| compound | space group | case | functional | result |
|---|---|---|---|---|
| triclinic AsNbO4 | P-1, #2 | - | r2SCAN | mean electron mass 1.90 m_e |
| monoclinic HPPtSe | Pc, #7 | - | r2SCAN | calculated least direct gap 2.40 eV |
| tetragonal AlSn2Y5 | I4/mcm, #140 | - | r2SCAN | field gradient's asymmetry (Sn) 0.74 |
| I4/mmm In(001) on Pm-3m Sc3InN(110), fit 3 | - | - | r2SCAN+rVV10 | work of separation 1.76 J/m²; shortest distance across 2.87 Å; contact potential 1.18 eV |
| calcite-type FeBO3 | R-3c | gap: HSE06, wavelength: 221, period: 114, width: 34, height: 172 | Meep, on r2SCAN with the gap of HSE06 | wire-grid extinction ratio at 221 nm 36.2 dB; wire-grid transmittance at 221 nm 28 % |
| hexagonal GeNi2Sb | P-6m2, #187 | - | TM | energy of formation -0.32 eV/atom |
| orthorhombic Mg6Pd5Zn | Immm, #71 | - | r2SCAN | plasma frequency 6.44 eV; rms Fermi velocity 8.76 ×10⁵ m/s; resistivity times mean free path 11.1 ×10⁻¹⁶ Ω m²; lowest plasma frequency 6.07 eV; highest plasma frequency 7.04 eV; resistivity times mean free path along best axis 9.75 ×10⁻¹⁶ Ω m² |
| Nb2Pd4Pt | C2/m | - | r2SCAN | mean interband ε2 from 800 to 2500 nm 35 |
| orthorhombic In3Mg2Sc3 | Immm, #71 | - | r2SCAN | mean Bader charge (Sc) 1.17 e; mean Bader charge (Mg) 1.22 e; mean Bader charge (In) -1.98 e |
| Gd2S3-type scandium oxide | - | at 300 K | r2SCAN | median free path (heat carriers) 3.5 nm; median speed (heat carriers) 3.6 km/s; median lifetime (heat carriers) 0.93 ps |
| monoclinic HgS3SbTl | P2_1/m, #11 | - | r2SCAN+rVV10 | nearest neighbours (Hg–S) 2.46 Å; nearest neighbours (Sb–S) 2.47 Å; nearest neighbours (Tl–S) 3.13 Å |
| trigonal S3SeVW | P3m1, #156 | - | r2SCAN+D3(BJ) | bulk modulus 55 GPa |